PET-OMAD-S (machine-learned potential) run on Y2PtTe in R3m, (11-20) surface, 12.4 Å film finished: surface energy = 1.00 J/m2
rVV10 run on S2As2O9 in P21/c, No. 14, at 1.5 GPa (remark: without LO-TO splitting) finished: highest zone-center phonon = 1202 cm-1
r²SCAN+rVV10 run on InNpBr4 in C2/c, No. 15 finished: calculated least direct gap = 1.73 eV, calculated band gap with spin-orbit coupling = 1.65 eV
HSE run on MgV2O2F6 in P1, No. 1 finished: sizes of the largest moments within atomic spheres (V) = 0.76 μB, sizes of the largest moments within atomic spheres (O) = 0.11 μB
r²SCAN+rVV10 shifted to the HSE06 gap run on Ba3As2O in Pbam, No. 55 finished: calculated onset above band gap = 0.38 eV, onset of direct absorption at 10 per μm = 2.51 eV, direct absorption at 589 nm = 7.0 per μm, efficiency of an ideal solar cell 0.5 μm thick by direct absorption = 22.2 %
r²SCAN run on ScF3 in Pm-3m finished: formation energy = -4.26 eV/atom [measured: formation enthalpy = -4.2214 eV/atom (298 K)]
r²SCAN run on WSb2O6 in Aea2, No. 41 finished: electron mass (along c) = 0.77 m_e, electron mass (along a) = 2.5 m_e
r²SCAN+U run on Er2Cu2O5 in Pna21 finished: mean Bader basin volume (Er) = 12.7 Å³, mean Bader basin volume (Cu) = 11.1 Å³, mean Bader basin volume (O) = 13.4 Å³